Within HSE06 hybrid DFT, the aluminum antimonide AlSb is found to have a theoretical direct gap Eg^dir of 2.31 eV. When AlSb (F-43m) is measured, the smallest direct gap is 2.22 eV (single crystal, 300 K, p-type, electroreflectance).
Rb2CuV2O4(PO4)2 in P21/c (at 300 K) was studied in r2SCAN meta-GGA, where its upper cut-off frequency enclosing 90% of the integrated spectral thermal conductivity κ(ω) equals 367 1/cm.
Within r2SCAN meta-GGA, the strontium iridium zinc germanide Sr₂Ir₄ZnGe₃ in P4̄m2, no. 115 is found to have a cell volume per atom of 18.6 Å³/atom.
ordered Mg₀.₂₅Zn₀.₇₅O in Cm, no. 8 was studied in r2SCAN meta-GGA, where its r2SCAN phonon thermal conductivity in the a direction at 300 K from Boltzmann transport theory equals 26.72 W m⁻¹ K⁻¹, its lattice contribution to the thermal conductivity along b at 300 K (Boltzmann transport, r2SCAN meta-GGA) equals 32.00 W m⁻¹ K⁻¹, its c-axis lattice thermal conductivity at 300 K from the Boltzmann transport equation with r2SCAN equals 26.51 W m⁻¹ K⁻¹, its Λ at κ_cum/κL = 0.5 (r2SCAN phonon BTE, 300 K) equals 118.9 nm, its r2SCAN-BTE orientationally averaged lattice thermal conductivity at 300 K in the isotopically pure limit equals 30.61 W m⁻¹ K⁻¹ and its Γ_4ph/Γ_total of heat-carrying phonons at 300 K (r2SCAN, BTE) equals 8.1 %.
Within r2SCAN meta-GGA, Sc6As3P2S in C2/m is found to have a stiffness coefficient c11 of 213 GPa, a stiffness coefficient c12 of 39.4 GPa, a stiffness coefficient c13 of 41.6 GPa, a stiffness coefficient c22 of 183 GPa, a stiffness coefficient c23 of 69.9 GPa and a stiffness coefficient c33 of 180 GPa.
Within HSE06 + SOC, holes in BaCaAs2 in P-62m is found to have a Seebeck coefficient at 600 K and a carrier concentration of 1e+18 cm⁻³ of 93 μV/K, a Seebeck coefficient at 600 K and a carrier concentration of 1e+19 cm⁻³ of 331 μV/K, a Seebeck coefficient at 600 K and a carrier concentration of 1e+20 cm⁻³ of 169 μV/K and a Seebeck coefficient at 600 K and a carrier concentration of 1e+21 cm⁻³ of 69 μV/K.
Oxygen-site nitrogen (NO) in AuOF in R3̄, no. 148 was studied in r²SCAN with HSE06 band edges, where its number of unpaired spins in charge state 0 equals 1 and its number of unpaired spins in charge state -1 equals 0.00.
Pb(OH)I in Pnma was studied in r2SCAN meta-GGA, where its n-type DOS effective mass equals 1.3 m0, its CB effective density of states at 300 K equals 3.8e+19 cm⁻³, its gap to the next-higher conduction band equals 0.00 eV, its hole effective mass mp* equals 1.3 m0, its hole density-of-states effective mass equals 2.7 m0 and its NV (300 K) equals 1.1e+20 cm⁻³.
Within HSE06 hybrid DFT, the niobium phosphide NbP₂ in C2/m, no. 12 ((001)-plane biaxial strain: +1%) is found to have a cell volume per atom of 16.0 Å³/atom.
Within mBJ, Hf₂PbGeO₈ in Cmm2, no. 35 is found to have an orientationally averaged effective hole mass (harmonic average) of 2.359 m0.
Within r²SCAN with HSE06 band edges, the oxygen vacancy (VO) in Cd₃(AsO₄)₂ in P2₁/c, no. 14 (atomic position 4e: 0.12, 0.56, 0.11) (remark: further charges may be stable) is found to have a photoluminescence linewidth at 300 K for recombination of a conduction-band electron with the defect in charge state +1 of 0.64 eV.
Within r2SCAN meta-GGA, CaLa3Pt8 in R3m (remark: metallic, and in good metals electrons carry most of the heat) is found to have a B/G of 2.48, a longitudinal acoustic velocity of 4.08 km/s, a shear sound velocity of 2.09 km/s, a mean sound speed of 2.34 km/s, a θD of 258 K and a minimum lattice thermal conductivity of 0.63 W m⁻¹ K⁻¹.
CoSb₃ skutterudite (at 0.5 GPa) was studied in DD-RSH-CAM (remark: doubtful: the k-points may have missed a band edge, or a crossing of bands), where its theoretical electronic band gap equals 0.83 eV. Experimentally, CoSb3 (skutterudite, Im-3) has a band gap of 0.04 eV (p-type, low-temperature quantum oscillations, Shubnikov-de Haas).
Within r2SCAN meta-GGA, Y₆SbS₄ in Cmcm, no. 63 is found to have a net magnetization of 0.00 μB/atom.
Within r²SCAN+rVV10, BaAsS₃ in P2₁/c, no. 14 (calculated at 300 K) is found to have a cubic force at classical thermal amplitudes (% of harmonic) of 18, a four-phonon share of heat-carrying phonon scattering in per cent of 9 and a wave-like tunneling share of κL in percent of 9.
Within r2SCAN meta-GGA, ordered Hf₀.₇₅Zr₀.₂₅N in P6₃/mmc, no. 194 is found to have an absorption cross section per unit volume of a small sphere in water from 400 to 700 nm of 42 μm²/μm³ and an absorption cross section per unit volume of a small sphere in water from 700 to 1350 nm of 3.2 μm²/μm³.
Within r²SCAN+U+rVV10, the cesium cobalt chloride Cs₃Co₂Cl₈ in R3̄m, no. 166 is found to have a cobalt electric field gradient (Vzz) of 7.92 ×10²¹ V/m², an asymmetry parameter of the electric field gradient at Co of 0.09, an abs(CQ) for Co of 80.5 MHz and a max. NQR freq. (Co) of 17.2 MHz.
Within r2SCAN meta-GGA, Ba2LaNpO6 in P21/c is found to have an n-type DOS effective mass of 14 m0, a CB effective density of states at 300 K of 1.3e+21 cm⁻³, an energy separation to the next conduction band of the same spin of 0.00 eV, a hole effective mass mp* of 14 m0, a hole density-of-states effective mass of 9.0 m0 and a NV (300 K) of 6.8e+20 cm⁻³.
Within r²SCAN+rVV10, B2 YAg(110)/cubic GaN(110) is found to have a shortest interatomic distance across the interface of 2.24 Å and an interfacial dipole of -1.13 eV.
Within r2SCAN meta-GGA, the zinc scandium gallium oxide ZnScGaO₄ in R3m, no. 160 is found to have a shear modulus of elasticity of 69.0 GPa, a Young's modulus (Y) of 184 GPa, a Poisson ratio (ν) of 0.33, a ρ of 5.14 g/cm^3, a hydrostatic bulk modulus of 185 GPa and a universal anisotropy of 0.09.
Within PET-OMat-S (machine-learned potential), NbSi2C3 in Imm2 is found to have a lowest Γ-point phonon frequency excluding acoustic modes (imaginary reported as negative) of 169.3 1/cm.
Within r²SCAN+rVV10 shifted to the HSE06 gap, the rubidium copper phosphide Rb₂CuP in Cmcm, no. 63 is found to have a static refractive index n(0) of 2.40, an electronic part of the relative permittivity (εel) of 5.76, a refractive index at a wavelength of 589 nm of 2.77, a Δn(λ → ∞) of 0.323, a birefringence at 589 nm of 0.572 and a direct absorption onset at α = 1 μm⁻¹ of 2.39 eV.
Within r2SCAN meta-GGA, LaPt intermetallic in Pnma, no. 62 is found to have an absorption cross section per unit volume of a small sphere in water from 400 to 700 nm of 14 μm²/μm³ and an absorption cross section per unit volume of a small sphere in water from 700 to 1350 nm of 8.7 μm²/μm³.
Mn₂RhIr₆ intermetallic in C2/m, no. 12 was studied in r2SCAN meta-GGA, where its manganese electric field gradient (Vzz) equals 0.87 ×10²¹ V/m², its asymmetry parameter of the electric field gradient at Mn equals 0.39, its abs(CQ) for Mn equals 6.95 MHz, its max. NQR freq. (Mn) equals 2.03 MHz and its rhodium electric field gradient (Vzz) equals 1.67 ×10²¹ V/m².